Calculated properties

compound & symmetry & method & result \\
\hline
cubic BaZrO$_3$(110)/orthorhombic LaInO$_3$(001) & - & r2SCAN+rVV10 with HSE06 band edges & E$_v$(film) - E$_v$(substrate) -0.44 eV; E$_c$(film) - E$_c$(substrate) -0.11 eV \\
hexagonal CoPd$_2$Pt$_6$ & P-6m2, No. 187 & DFT (r2SCAN) & magnetic moment 0.0 Bohr magnetons per atom \\
Ca2RuSbO6 & P21/c & hybrid DFT (HSE06) & maximum absolute site-projected moment within Ru spheres 0.65 μ_B \\
tetragonal GeSiO$_4$ & P-42$_1$m, No. 113 & DFT (r2SCAN) & rigidity modulus 183 GPa; Young's modulus (Y) 451 GPa \\